Computed values

compound	space group	theory	result
chromium sulfide bromide	Pmmn, orthorhombic	r²SCAN+rVV10	E_exf per unit area 15.2 meV Å⁻²; E_exf per atom 42 meV atom⁻¹; ionization potential of the 2D sheet 6.55 eV; χ (monolayer) 5.43 eV
PtSe2F	P-1, triclinic	r²SCAN+rVV10	E_exf per unit area 24.0 meV Å⁻²; E_exf per atom 74 meV atom⁻¹; ionization potential of the 2D sheet 6.71 eV
Ba2PtGa	R3m	r²SCAN+rVV10	E_exf per unit area 31.5 meV Å⁻²; E_exf per atom 137 meV atom⁻¹; monolayer density of states at the Fermi level 0.76 per eV per atom; work function of the layer 2.54 eV; net magnetisation M of the isolated layer 0.63 μB per formula unit
AgCa2Si	R3m, rhombohedral	r²SCAN+rVV10	E_exf per unit area 50.1 meV Å⁻²; E_exf per atom 206 meV atom⁻¹; monolayer density of states at the Fermi level 0.58 per eV per atom; work function of the layer 2.82 eV; net magnetisation M of the isolated layer 0.45 μB per formula unit